First-principles data

## orthorhombic Ba1 Cu2 Ge4 Sr1 (Amm2, No. 38), 1 + 1 superlattice
r²SCAN results
average distance between Sr and its 15 nearest neighbours: 3.391 Å